DFT results

compound, space group, system, theory, cubic anharmonic force as a percentage of the harmonic force at classical thermal displacements, 100 × τ_4ph⁻¹/τ_total⁻¹ for heat-carrying modes, off-diagonal contribution to lattice thermal conductivity in percent
Ba1 N1 Nb1 O2, "P4mm, No. 99", absolute temperature 600 K, r2SCAN meta-GGA, 20, 12, 8
Ni1 O4 P1, "Pnma, No. 62", absolute temperature 300 K, r²SCAN+U, 15, 5, 4
O3 Rb2 Ti1, "Cmce, No. 64", absolute temperature 300 K, r2SCAN meta-GGA, 18, 23, 21
AgIn2SbTe2, Cmc21, at 300 K, r²SCAN+rVV10, 24, 25, 7
Al1 Ca3 P3, "Pnma, No. 62", absolute temperature 300 K, r2SCAN meta-GGA, 18, 6, 9
Sr4Al6O12Te, I-43m, at 300 K, r2SCAN meta-GGA, 15, 13, 28
clinopyroxene MgGeO3, C2/c, at 300 K, r2SCAN meta-GGA, 15, 3, 4
skutterudite CoAs₃, -, absolute temperature 600 K, r2SCAN meta-GGA, 17, 7, 2